| formula | symmetry | case | theory | remark | result |
|---|---|---|---|---|---|
| Si3N4 | - | Ar hopping between interstitial positions, β-phase, net charge 0 | RPA+ on r2SCAN's orbitals | this method missed its lab check | migration energy E_m parallel to [0 0 1] 0.04 eV |
| W3Ba on amorphous HfO2 | - | - | r2SCAN meta-GGA | a learned potential made the glass | separated-electrode WF 2.406 eV; work of separation with slabs frozen at the interface geometry 1.996 J/m2 |
| KZn(HPO4)(H2PO4)·H2O | P-1 | - | r2SCAN meta-GGA | - | stiffness coefficient c11 50.6 GPa; stiffness coefficient c12 21.0 GPa; stiffness coefficient c13 26.8 GPa; stiffness coefficient c22 47.8 GPa; stiffness coefficient c23 23.3 GPa; stiffness coefficient c33 37.4 GPa |
| Rb2Ac2NpS6 | C2/m | 237Np Mössbauer parameters | r2SCAN+rVV10 | - | isomer shift (IS) at the Np site relative to NpAl2 -3 mm/s |
| C2H3AgN4 | C2/c | n-type carriers | HSE06+SOC | - | absolute Seebeck coefficient S(T = 900 K) at doping level N = 1e+18 cm⁻³ -692 μV K⁻¹; absolute Seebeck coefficient S(T = 900 K) at doping level N = 1e+19 cm⁻³ -494 μV K⁻¹; absolute Seebeck coefficient S(T = 900 K) at doping level N = 1e+20 cm⁻³ -297 μV K⁻¹; absolute Seebeck coefficient S(T = 900 K) at doping level N = 1e+21 cm⁻³ -110 μV K⁻¹ |
| Ac2Cu2O5 | Ima2 | - | r2SCAN+U | the magnetic order is undecided | largest local moment 0.63 μB; magnetization 0.09 T; ferromagnetic stabilization energy relative to the lowest competing magnetic order -90 meV per magnetic atom |
| Ge (100) with a Zr overlayer | - | - | r2SCAN with HSE06 band edges | - | electron injection barrier 0.287 eV; hole injection barrier 0.366 eV |
| Ti3S4 | C2/m | - | HSE06 hybrid DFT | - | maximum absolute site-projected moment within Ti spheres 1.04 μB |